Simulation summary

Calculations on IrRh₆Cr [P4/mmm] with DFT-r2SCAN yield a density of electronic states at εF of 0.95 per eV per atom. Calculations on the 121Sb Mössbauer spectrum of NiDySb₂ [P4/nmm] with DFT-r2SCAN yield an average isomer shift relative to InSb of 0.19 mm/s. With DFT-HSE06, we obtain for GaBa₂GeP [P2₁/m] a theoretical band gap of 0.40 eV. Calculations on Pt₅Co₃Ti [Imm2] with OFR2 yield a net spin moment of 0.62 μB per atom. With r2SCAN+U, we obtain for manganic fluoride [P4₂/mnm] an energy above the convex hull of 45 meV/atom and a calculated density of 3.66 g/cm3. When MnF3 (triclinic, distorted rhombohedral, P-1) is measured, the density is 3.66 g/cm³ (powder, X-ray diffraction). With DFT-r2SCAN, we obtain for Zr3Ba on amorphous Al2O3 (remark: a learned potential made the glass; this method failed a lab check: effective work function on HfO₂) a Φm,eff of 3.30 eV. Calculations on Al₂GaPd₄Mg [R3̄m] with DFT-r2SCAN yield a spectral reflectance R(λ) at 450 nm of 29 %, a spectral reflectance R(λ) at 550 nm of 53 %, a spectral reflectance R(λ) at 633 nm of 84 % and a spectral reflectance R(λ) at 650 nm of 87 %. Calculations on Be₂SSe [P4̄m2] with PBEsol+D3(BJ) yield a cell volume per atom of 15.1 Å3/atom. Calculations on La3Ir7Zn2 [R-3m] with DFT-r2SCAN yield an Im ε_inter at ħω = 3 eV of 14 and an Im ε_inter at ħω = 5 eV of 8.5. Calculations on electrons in tetragonal calcium titanium trioxide with HSE06 + SOC yield a thermopower at 900 K for a doping level of 1e+18 cm⁻³ of -769 μV K⁻¹, a thermopower at 900 K for a doping level of 1e+19 cm⁻³ of -570 μV K⁻¹, a thermopower at 900 K for a doping level of 1e+20 cm⁻³ of -373 μV K⁻¹ and a thermopower at 900 K for a doping level of 1e+21 cm⁻³ of -180 μV K⁻¹. Calculations on ZnNa₂SiTe₄ [I4̄2m] with r2SCAN+rVV10 yield an electron eff. mass (ab plane) of 0.30 m₀ and an effective electron mass in the c direction of 0.26 m₀. With r2SCAN + SOC, we obtain for Cr₂ThSi₂ [I4/mmm] a MCA energy of 0.35 meV per magnetic atom.